Calculated properties

junction between β-Ga2O3 and β-Al1.25Ga0.75O3 grown on β-Al0.25Ga1.75O3(010)
functional: a dielectric-dependent hybrid+SOC
remark: this method failed a lab check: barrier for holes
VBM of β-Ga2O3 relative to β-Al1.25Ga0.75O3: 0.044 eV

junction between AlP0.3125Sb0.6875 and AlSb grown on InAs(001)
functional: HSE06+SOC
VBM of AlP0.3125Sb0.6875 relative to AlSb: -0.133 eV
theoretical band gap of AlP0.3125Sb0.6875: 1.190 eV
theoretical band gap of AlSb: 1.419 eV

junction between KTaO3 and SrSn0.75Ti0.25O3 grown on KTaO3(001)
functional: a dielectric-dependent hybrid+SOC
VBM of KTaO3 relative to SrSn0.75Ti0.25O3: 0.161 eV
theoretical band gap of KTaO3: 3.77 eV
theoretical band gap of SrSn0.75Ti0.25O3: 5.24 eV

junction between In0.5625Al0.4375P and AlAs grown on GaAs(110)
functional: HSE06+SOC
VBM of In0.5625Al0.4375P relative to AlAs: -0.129 eV
theoretical band gap of In0.5625Al0.4375P: 2.103 eV
theoretical band gap of AlAs: 1.969 eV